First-principles data

Formula & Space group & Case & Method & Remark & Result & experiment \\
\hline
Sc3LaAs4 & Cmmm, No. 65 & - & PET-OMat-S (machine-learned potential) & - & bulk modulus 76 GPa & - \\
Ag3K3As2 & R-3m, No. 166 & Ge incorporated on the As sublattice, under the most favorable growth conditions for the defect & r2SCAN+rVV10 with HSE06 band edges & - & defect formation energy at the valence band maximum (q = +1) 0.78 eV; defect formation energy at the valence band maximum (q = 0) 0.95 eV; defect formation energy at the valence band maximum (q = -1) 1.73 eV & - \\
cuprous oxide (Cu2O) & Pn-3m, No. 224 & pair made of a Cu vacancy and an O vacancy & HSE06 & shallow levels aren't counted & max. stable charge state 0 e; lowest charge at which the defect is stable -1 e & - \\
PdRuO4 & Cmmm & - & HSE06 & - & calculated E_gap 0.64 eV & - \\
PdMnHf2 & Fm-3m, No. 225 & - & r2SCAN & - & lowest optical phonon frequency at Γ (imaginary shown as negative) 150.4 1/cm & - \\
TiGaSr2O6 & Fm-3m, No. 225 & - & r2SCAN & - & real relative permittivity (n² − k²) at 633 nm 2.5; imaginary part of the dielectric constant at a wavelength of 633 nm 0.41 & - \\
Cu2Pt4Mg2B & I4/mmm, No. 139 & - & r2SCAN & - & 11 component of the elastic stiffness tensor in Voigt notation 320 GPa; 12 component of the elastic stiffness tensor in Voigt notation 118 GPa; 13 component of the elastic stiffness tensor in Voigt notation 121 GPa; 33 component of the elastic stiffness tensor in Voigt notation 226 GPa; 44 component of the elastic stiffness tensor in Voigt notation 28.5 GPa; 66 component of the elastic stiffness tensor in Voigt notation 54.8 GPa & - \\
Ta2VO6 & P42/mnm & - & r2SCAN+U & - & magnitude of CQ(V) 1.77 MHz; highest ν_NQR(V) 0.377 MHz & - \\
AgBaAs & P-6m2, No. 187 & - & r2SCAN+rVV10 & - & bulk-to-shear modulus ratio 1.61; longitudinal sound velocity 3.88 km s⁻¹; transverse sound velocity 2.26 km s⁻¹; mean sound velocity vm 2.51 km s⁻¹; Debye temperature θD 248 K; κL,min 0.52 W/(m·K) & - \\
SrAg2Rb2Br6 & C2/m, No. 12 & - & r2SCAN+rVV10 & - & electron effective mass mn* (density of states) 0.40 m0; effective density of states in the conduction band at 300 K 6.4e+18 cm⁻³; energy separation to the next conduction band 1.61 eV; hole effective mass 1.4 m0; mh* (DOS) 1.8 m0; effective DOS Nv (T = 300 K) 6e+19 cm⁻³ & - \\
rock-salt TlBr & Fm-3m & - & r2SCAN+rVV10 & - & bulk modulus 22 GPa & TlBr (CsCl type, Pm-3m): bulk modulus = 22.4 GPa (300 K, adiabatic) \\
Sn3Cd3Th2 & Pmmm, No. 47 & - & r2SCAN & - & ε2 at 0.5 eV excluding the intraband (Drude) term 100; ε2 at 0.75 eV excluding the intraband (Drude) term 52; ε2 at 1 eV excluding the intraband (Drude) term 39; ε2 at 1.25 eV excluding the intraband (Drude) term 29; ε2 at 1.5 eV excluding the intraband (Drude) term 22; ε2 at 2 eV excluding the intraband (Drude) term 17 & - \\